Simulation summary

At the HSE06 hybrid DFT level, an O self-interstitial (Oᵢ) in melt-quenched amorphous In₄₀O₆₀ (mean of the individual site values) (remark: this method failed its lab check; a learned potential made the glass) shows a (+/0) level relative to the valence band maximum of 0.81 eV, a (+/0) level's depth below the conduction band minimum of 1.31 eV, a (−/2−) level relative to the valence band maximum of 1.50 eV, a (−/2−) level's depth below the conduction band minimum of 0.62 eV, a (0/2−) level relative to the valence band maximum of 2.05 eV and a (0/2−) level's depth below the conduction band minimum of 0.07 eV.
According to r2SCAN+rVV10, KCdPuCl₆ in P3̄1c, no. 163 has a ΔEf of -2.08 eV/atom.
According to r2SCAN+rVV10, ZnAu₂SiTe₄ in I4̄2m, no. 121 has an ε1 at 633 nm of 11 and an imaginary dielectric function ε2(633 nm) of 6.2.
According to HSE06 hybrid DFT, HgMnTiI₆ in P312, no. 149 has a computed lowest direct bandgap of 0.23 eV.
At the r2SCAN meta-GGA level, Nb₂Cr₃Si in R3̄m, no. 166 (remark: metallic, and in good metals electrons carry most of the heat) shows a B/G ratio of 1.94, a longitudinal sound velocity of 7.33 km/s, a shear sound velocity of 4.06 km/s, a mean acoustic wave velocity of 4.52 km/s, a Debye temperature θD of 562 K and a κL,min of 1.5 W/mK.
At the HSE06 hybrid DFT level, Ba₃Te₂F₂ in C2/m, no. 12 shows a computed band gap Eg of 2.61 eV.
At the MACE-MPA-0 (machine-learned potential) level, Hf₄NbCN₄ in R3m, no. 160 (remark: without LO-TO splitting) shows a top zone-centre optical mode of 520 cm^-1.
According to r2SCAN meta-GGA, Sm₃CoAlS₇ in P6₃, no. 173 has a Vzz(Co) of -9.82 ×10²¹ V/m², a quadrupole asymmetry parameter for cobalt of 0.33, a magnitude of e²qQ/h at the Co site of 99.8 MHz, a highest Co NQR frequency of 21.1 MHz, a Vzz(Al) of -0.189 ×10²¹ V/m² and a quadrupole asymmetry parameter for aluminum of 0.12.
At the HSE06 hybrid DFT level, Ge vacancy in BeGeN2 in Pna21 (remark: further charges may be stable) shows a (4+/3+) level relative to the valence band maximum of 0.38 eV, a (4+/3+) level's depth below the conduction band minimum of 4.65 eV, a (3+/2+) level relative to the valence band maximum of 0.60 eV, a (3+/2+) level's depth below the conduction band minimum of 4.43 eV, a (2+/+) level relative to the valence band maximum of 1.29 eV and a (2+/+) level's depth below the conduction band minimum of 3.74 eV.
At the r2SCAN meta-GGA level, Ga₄SiO₈ in C2/m, no. 12 (evaluated at temperature T = 300 K) shows a phonon frequency at which cumulative κ_lat reaches 50% of the total of 86 cm^-1 and a phonon frequency at which cumulative κ_lat reaches 90% of the total of 228 cm^-1.
According to r2SCAN with HSE06 band edges, a vacant Dy site (VDy) in Dy₃AgGeS₇ in P6₃, no. 173 (growth conditions most conducive to defect formation) (remark: further charges may be stable) has a formation energy with the Fermi level at midgap of 0.76 eV.
According to r2SCAN meta-GGA, Y₃MgCo₂ in P4/mmm, no. 123 has a CIELAB lightness L* of 76, a CIE 1976 a* coordinate of 0.00, a colour coordinate b* of 0.00 and a CIELAB chroma C* of 1.
According to r2SCAN+U, Sr₄Fe₃WO₁₂ in P4/mmm, no. 123 has an average electron effective mass of 0.95 m_e.
At the r2SCAN meta-GGA level, ScAg₆Zn₅ in Cmmm, no. 65 shows a R(450 nm) of 68 %, a R(550 nm) of 69 %, a R(633 nm) of 70 % and a R(650 nm) of 70 %.
According to HSE06 hybrid DFT, Cr₂Am(P₂O₇)₂ in P1̄, no. 2 has a largest magnitude of the magnetisation integrated over one Am-centred atomic sphere of 6.50 Bohr magnetons and a largest magnitude of the magnetisation integrated over one Cr-centred atomic sphere of 2.45 Bohr magnetons.
According to r2SCAN meta-GGA, MnGa2Se3S in P1 has an effective mass of holes at an angle of 14° to [011] of 0.76 m_e, a mh at 25° to the (100) plane normal of 2.2 m_e and an effective mass of holes at an angle of 8° to [11̄1] of 9.9 m_e.
At the r2SCAN+rVV10 level, Tb₂SbN in P4/nmm, no. 129 (remark: 4f moments left out) shows a magnetization M of 0.00 μB/atom.
According to HSE06 hybrid DFT, B substituting for O (site 1 of 2) in SrNi4O8 in R-3m (1 in 16) has an electronic DOS in a window of about ±0.4 eV centered on the Fermi energy of 0.165 states/eV per atom, a spin polarization near the Fermi level of 99.92 %, a total spin magnetic moment of the cell of 9 Bohr magnetons and a largest atomic spin magnetic moment of 1.497 Bohr magnetons.
At the HSE06 hybrid DFT level, ZnGa₃ON₃ in P1, no. 1 shows a computed lowest direct bandgap of 0.85 eV, a computed band gap with SOC of 0.85 eV and a computed direct band gap with SOC of 0.85 eV.
At the r2SCAN meta-GGA level, BaGa₂Te₄ in Cccm, no. 66 (fixed SrGa₂Te₄ cell) shows a frequency of the lowest Γ-point optical mode (negative values denote imaginary frequencies) of 27.77 cm^-1.
At the r2SCAN shifted to the HSE06 gap level, BaMgAsF in P4/nmm shows a refractive index in the long-wavelength limit of 2.42, an ion-clamped dielectric constant of 5.87, a refractive index at 589 nm of 2.63, a Δn(λ → ∞) of 0.083, a birefringence at 589 nm of 0.122 and an optical absorption edge at 1 μm⁻¹ (direct transitions only) of 2.99 eV.
According to r2SCAN and r2SCAN+rVV10, InSiTe in R3̄m, no. 166 has a low-frequency dielectric constant of 11.1.
At the r2SCAN with HSE06 band edges level, a vacant Al site (VAl) in GaAlO₃ in R32, no. 155 shows a (2−/3−) level relative to the valence band maximum of 2.71 eV and a (2−/3−) level's depth below the conduction band minimum of 3.32 eV.
According to r2SCAN+U, MnSbO4 in Cmmm has an E_hull of 0.0 meV/atom, a volumetric mass density of 5.85 g/cm3 and an energy of formation including the spin-orbit interaction of -1.823 eV/atom.
According to r2SCAN meta-GGA, Ta6Mo5Fe in Immm has a NN Ta–Mo separation of 2.74 Å and a NN Ta–Fe separation of 2.75 Å.
At the r2SCAN meta-GGA level, argyrodite Cu₈SiSe₆ in Pmn2₁, no. 31 shows a Vzz(Si) of 0.84 ×10²¹ V/m² and a quadrupole asymmetry parameter for silicon of 0.47.
At the r2SCAN meta-GGA level, CaMg₉Al₃ in C2/m, no. 12 shows a number of interstitial electrons per formula unit of 0.54.
At the r2SCAN meta-GGA level, the (101̄) surface of Li₂Cu₂TeO₆ in C2/m, no. 12 (terminated by O over 2 O, from the bulk band edges) shows a surface ionisation energy of 6.08 eV.
At the r2SCAN meta-GGA level, the XPS N 1s signal of β-NaFeO2-type zinc germanium nitride (reference: TiN, in space group 225) shows a binding energy below the valence band edge of 395.90 eV, a core-level shift (CLS) of -1.27 eV, an initial-state contribution to the binding energy shift of -2.16 eV and a core-hole screening contribution to the binding energy shift of 0.89 eV.
According to r2SCAN meta-GGA, PtRhB2 in I-4m2 has a frequency of the lowest Γ-point optical mode (negative values denote imaginary frequencies) of 120.0 cm^-1.
At the r2SCAN meta-GGA level, PtAu2 in C2/m shows an atomic volume of 16.7 A^3/atom.
According to r2SCAN shifted to the HSE06 gap, AgAlGe2O6 in C2/c has an index of refraction for a-polarized light (589 nm) of 1.72, a real part of the refractive index for E ∥ b at 589 nm of 1.74 and a refractive index n for 589 nm light polarised normal to (001) of 1.74.